compound; symmetry; theory; remark; result
Ag2ZnF6; P2_1/c; r2SCAN meta-GGA; -; "dE_g/dP -15.0 meV/GPa; theoretical change in band gap per unit volumetric strain 0.62 eV; theoretical direct band gap deformation potential ∂E_g,dir/∂ln V 0.86 eV; fractional change in magnetic moment per fractional change in volume 0.31; inverse volume compressibility 41.5 GPa"
ordered Cd0.5Zn0.5Se; Pmn2_1; r²SCAN+rVV10; -; "dE_g/dP 46.9 meV/GPa; theoretical change in band gap per unit volumetric strain -2.79 eV; theoretical direct band gap deformation potential ∂E_g,dir/∂ln V -2.79 eV; inverse volume compressibility 59.6 GPa"
SrCa2CoF8; P2/m; r²SCAN+U; -; "dE_g/dP 30.7 meV/GPa; theoretical change in band gap per unit volumetric strain -2.59 eV; theoretical direct band gap deformation potential ∂E_g,dir/∂ln V -2.67 eV; fractional change in magnetic moment per fractional change in volume 0.03; inverse volume compressibility 84.3 GPa"
SrAu2SnS4; I222; r²SCAN+rVV10; -; "dE_g/dP -182 meV/GPa; theoretical change in band gap per unit volumetric strain 5.73 eV; theoretical direct band gap deformation potential ∂E_g,dir/∂ln V 5.10 eV; inverse volume compressibility 31.5 GPa"
C6H6CdINO3; P-1; r²SCAN+rVV10; -; "dE_g/dP -70.1 meV/GPa; theoretical change in band gap per unit volumetric strain 1.02 eV; theoretical direct band gap deformation potential ∂E_g,dir/∂ln V 0.86 eV; inverse volume compressibility 14.5 GPa"
Nd(SO4)(OH); P21/c; r2SCAN meta-GGA; 4f levels left out; "dE_g/dP 11.3 meV/GPa; theoretical change in band gap per unit volumetric strain -1.00 eV; inverse volume compressibility 88.5 GPa"
BaSn(OH)6; P21/c; r2SCAN meta-GGA; -; "dE_g/dP 33.1 meV/GPa; theoretical change in band gap per unit volumetric strain -1.45 eV; theoretical direct band gap deformation potential ∂E_g,dir/∂ln V -1.53 eV; inverse volume compressibility 43.7 GPa"
C14H12CuN6NiO2; C2/c; r²SCAN+rVV10; -; "dE_g/dP 41.6 meV/GPa; theoretical change in band gap per unit volumetric strain -0.65 eV; theoretical direct band gap deformation potential ∂E_g,dir/∂ln V -0.62 eV; inverse volume compressibility 15.6 GPa"
Cu2ZnF6; Pnnm; r2SCAN meta-GGA; -; "dE_g/dP -47.7 meV/GPa; theoretical change in band gap per unit volumetric strain 2.48 eV; theoretical direct band gap deformation potential ∂E_g,dir/∂ln V 2.82 eV; fractional change in magnetic moment per fractional change in volume 0.00; inverse volume compressibility 51.9 GPa"
Y2MgVO6; C2/m; r²SCAN+U; -; "dE_g/dP -7.7 meV/GPa; theoretical change in band gap per unit volumetric strain 1.19 eV; theoretical direct band gap deformation potential ∂E_g,dir/∂ln V 1.33 eV; fractional change in magnetic moment per fractional change in volume 0.38; inverse volume compressibility 155 GPa"
LaYO2Te; I4mm; r2SCAN meta-GGA; -; "dE_g/dP 26.5 meV/GPa; theoretical change in band gap per unit volumetric strain -2.05 eV; inverse volume compressibility 77.3 GPa"
BiMnSe2I; C2/m; r²SCAN+rVV10; -; "dE_g/dP 6.2 meV/GPa; theoretical change in band gap per unit volumetric strain -0.24 eV; theoretical direct band gap deformation potential ∂E_g,dir/∂ln V -1.03 eV; fractional change in magnetic moment per fractional change in volume 0.13; inverse volume compressibility 38.2 GPa"
BaNiRuO6; C2; r²SCAN+U; -; "dE_g/dP -4.0 meV/GPa; theoretical change in band gap per unit volumetric strain 0.33 eV; theoretical direct band gap deformation potential ∂E_g,dir/∂ln V 0.81 eV; fractional change in magnetic moment per fractional change in volume 0.63; inverse volume compressibility 80.4 GPa"
vanadium(II) selenide (VSe); P6_3/mmc; r2SCAN meta-GGA; -; "dE_g/dP -19.0 meV/GPa; theoretical change in band gap per unit volumetric strain 1.58 eV; theoretical direct band gap deformation potential ∂E_g,dir/∂ln V 1.23 eV; fractional change in magnetic moment per fractional change in volume 0.36; inverse volume compressibility 83.4 GPa"
rhodium bromide (RhBr3); C2/m; r²SCAN+rVV10; -; "dE_g/dP -26.2 meV/GPa; theoretical change in band gap per unit volumetric strain 0.59 eV; theoretical direct band gap deformation potential ∂E_g,dir/∂ln V 1.99 eV; inverse volume compressibility 22.7 GPa"
YBiSe3; R3m; r²SCAN+rVV10; -; "dE_g/dP -86.6 meV/GPa; theoretical change in band gap per unit volumetric strain 2.81 eV; theoretical direct band gap deformation potential ∂E_g,dir/∂ln V 2.81 eV; inverse volume compressibility 32.4 GPa"